First-principles data

When Fe7Ni (Pmmm) is calculated with HSE06 hybrid DFT, the unit-cell volume (8 atoms) is 97.74 Å³.